| crystal | symmetry | case | method | remark | result |
|---|---|---|---|---|---|
| Au6 Cu1 Zn3 | P2<sub>1</sub>/m, no. 11 | - | r2SCAN meta-GGA | - | 3d orbital population per Cu atom (occupied states) 9.8; centre of gravity of the occupied Cu 3d states with respect to the Fermi energy -2.54 eV; 5d orbital population per Au atom (occupied states) 9.8; centre of gravity of the occupied Au 5d states with respect to the Fermi energy -4.87 eV; 3d orbital population per Zn atom (occupied states) 10; centre of gravity of the occupied Zn 3d states with respect to the Fermi energy -7.83 eV |
| Al1 Au1 Se2 | R-3m, no. 166 | - | r2SCAN+SOC | doubtful | CBM effective mass 0.31 mₑ |
| Th4AuAs3 | R-3m | - | r2SCAN+rVV10 | - | atomic volume 27.2 A^3/atom |
| KAuUTe3 | Cmcm | - | r2SCAN+rVV10 shifted to the HSE06 gap | - | theoretical E<sub>onset</sub> − E<sub>g</sub> 0.42 eV; absorption coefficient at 589 nm from direct transitions 8.4 per μm; photovoltaic efficiency limit of a 0.5 μm film from direct optical transitions 20.9 % |
| As2 Au3 Na2 Tl1 | R-3m, no. 166 | - | r2SCAN meta-GGA | - | solar-weighted absorptance of an optically thick sample 54 %; visible light transmission (VLT) through a 10 nm film 30 %; width of the photon-energy range with hyperbolic dispersion 0.00 eV; ⟨ε<sub>2</sub>^inter⟩ (800–2500 nm) 12 |
| Ca1 O4 Sn2 | Imma, no. 74 | n-type carriers | r2SCAN + spin-orbit coupling | - | Seebeck coefficient α for a doping density of 1e+18/cm³ at 300 K -441 μV K⁻¹; Seebeck coefficient α for a doping density of 1e+19/cm³ at 300 K -251 μV K⁻¹; Seebeck coefficient α for a doping density of 1e+20/cm³ at 300 K -126 μV K⁻¹; Seebeck coefficient α for a doping density of 1e+21/cm³ at 300 K -49 μV K⁻¹ |
| NiTiO<sub>3</sub> (10-11) with an YFeO<sub>3</sub> (110) overlayer | - | - | r2SCAN+rVV10 | - | interfacial work of separation 2.27 J m-2; minimum interfacial distance 1.91 Å; interface dipole -1.12 eV |
| Fe1 Ge1 Rh1 Ti1 | F-43m, no. 216 | - | DFT (PBEsol) | - | mass density 8.930 g/cm3; average nearest-neighbour interatomic distance 2.564 Å; lattice parameter a 5.922 Å; average of the 8 shortest interatomic distances from the Ti site 2.564 Å |
| Zn2SnSiP4 | I-4 | - | r2SCAN meta-GGA | - | formation energy per atom -0.33 eV/atom |
| Ru2VGe | P4/mmm | - | r2SCAN meta-GGA | - | ratio of absorption cross-section to particle volume for a small sphere suspended in water at wavelengths of 400 to 700 nm 7.5 μm²/μm³; ratio of absorption cross-section to particle volume for a small sphere suspended in water at wavelengths of 700 to 1350 nm 2.3 μm²/μm³ |
| Cr2 Eu2 O7 | C2/m, no. 12 | - | HSE06 hybrid DFT | - | highest Eu on-site moment magnitude within atom-centered spheres 5.94 μ_B; highest Cr on-site moment magnitude within atom-centered spheres 1.48 μ_B |
| LiAlB4C4 | Cmce | - | the RPA on formation and cohesion (on r2SCAN's orbitals) | - | cohesive energy in the random-phase approximation 5.76 eV/atom; RPA formation energy -0.21 eV/atom |